According to r²SCAN, Sm<sub>2</sub>InTe (space group No. 63) has a volume of the conventional unit cell (16 atoms) of 483.8 Å³.
At the r²SCAN level, ZrNbGe<sub>2</sub>Sb<sub>2</sub> (space group No. 99) shows a unit cell volume of 120.8 Å³ and a number of formula units Z of 1.
At the r²SCAN level, Ti30WMo6N39 (space group P-31m) shows a unit cell volume (76 atoms) of 737.2 Å³.
According to r²SCAN, Y<sub>6</sub>InBiO<sub>2</sub> (space group No. 225) has a unit cell volume of 877.2 Å³, a number of formula units Z of 4 and a volume per atom of 21.93 Å³.
According to BEEF-vdW, PtV<sub>2</sub>S<sub>4</sub>Se<sub>2</sub> (space group No. 12) has a unit cell volume (18 atoms) of 362.5 Å³.
At the r²SCAN level, ZrPt<sub>5</sub>P (space group No. 123) shows a unit cell volume (Z = 1) of 111.4 Å³.
According to r²SCAN, Li<sub>2</sub>AcReN<sub>4</sub> (space group No. 31) has a conventional cell volume (16 atoms) of 219.4 Å³.
At the r²SCAN level, Pu(PO<sub>4</sub>)F (space group No. 62) shows a unit cell volume of 377.7 Å³ and a number of formula units Z of 4.
At the vdW-DF3-opt2 level, SrZrPb<sub>2</sub>O<sub>7</sub> (space group No. 5) shows a unit cell volume of 311.0 Å³ and a number of atoms in the cell of 22.
According to revPBE+D3, α-Li<sub>3</sub>BO<sub>3</sub> has a unit cell volume of 234.9 Å³, a number of formula units Z of 4 and a volume per atom of 8.390 Å³.
At the HSE level, Cu<sub>7</sub>Al (space group No. 139) shows a unit cell volume of 195.5 Å³, a number of atoms in the cell of 16 and a volume per atom of 12.22 Å³.
At the GGA-PBE level, Cs<sub>4</sub>RbCl<sub>5</sub> (space group No. 87) shows a cell volume of 859.8 Å³ and a number of formula units Z of 2.
According to GGA-PBEsol, Si<sub>2</sub>CSn (space group No. 8) has a unit cell volume (24 atoms) of 409.3 Å³.
According to LDA, BaHo<sub>2</sub>ZnO<sub>5</sub> (space group No. 62) has a cell volume V of 466.2 Å³ and a number of formula units Z of 4.
According to PET-OMat-S (machine-learned potential), TiLi (space group No. 129) has a unit-cell volume (4 atoms) of 73.72 Å³.
At the GGA-PBE level, 51R-SiC (space group No. 160) shows a volume of the unit cell (hexagonal axes) of 1071 Å³ and a number of atoms in the cell of 102.
According to r²SCAN, CaGe (space group No. 63) has a volume of the conventional unit cell of 197.0 Å³ and a number of atoms in the cell of 8.
According to r²SCAN, MgZrRuSn (space group No. 216) has a volume of the conventional unit cell (16 atoms) of 284.8 Å³.
According to GGA-PBEsol, Cs2SiF6 (space group Fm-3m) has a cell volume V of 691.4 Å³, a number of formula units Z of 4 and a volume per atom of 19.20 Å³.
At the SevenNet-0+D3(BJ) (machine-learned potential) level, C7H7NO3S (space group P-1) (remark: doubtful: it relaxed to a cell whose proportions differ from the given one's by over 8%) shows a conventional cell volume (38 atoms) of 379.0 Å³.
At the rev-vdW-DF2 level, orthorhombic GeS shows a unit cell volume (Z = 4) of 166.8 Å³.
At the SG4 level, Au<sub>3</sub>Zn (space group No. 221) shows a volume of the unit cell of 64.70 Å³, a number of formula units Z of 1 and a volume per atom of 16.17 Å³.
According to r²SCAN, Rb<sub>2</sub>CrBr<sub>4</sub> (space group No. 139) has a unit-cell volume of 475.3 Å³, a number of formula units Z of 2 and a volume per atom of 33.95 Å³.
At the LDA level, InP (space group No. 129) shows a unit cell volume of 84.04 Å³, a number of formula units Z of 2 and a volume per atom of 21.01 Å³.
According to HSE06+D3, LiH (space group No. 225) has a unit-cell volume of 57.04 Å³, a number of atoms in the cell of 8 and a volume per atom of 7.130 Å³.
According to SevenNet-l3i5 (machine-learned potential), bcc K has a unit cell volume of 166.0 Å³ and a number of atoms in the cell of 2.
According to rev-vdW-DF2, MgHfF<sub>6</sub> (space group No. 12) has a cell volume V of 253.9 Å³ and a number of formula units Z of 2.
According to PET-OMat-S (machine-learned potential), Ir<sub>3</sub>CuZn<sub>4</sub> (space group No. 63) has a unit-cell volume (32 atoms) of 440.8 Å³.
According to PBE0, Ca<sub>7</sub>Mg<sub>4</sub>VO<sub>12</sub> (space group No. 156) has a volume of the conventional unit cell (Z = 1) of 285.6 Å³.
At the r²SCAN level, RuNiSi<sub>4</sub> (space group No. 123) shows a unit cell volume of 83.18 Å³ and a number of atoms in the cell of 6.
According to r²SCAN, Cr<sub>2</sub>PaWO<sub>8</sub> (space group No. 3) has a cell volume (12 atoms) of 136.8 Å³.
According to r²SCAN, LiRh<sub>2</sub>Al (space group No. 225) has a cell volume V (16 atoms) of 202.4 Å³.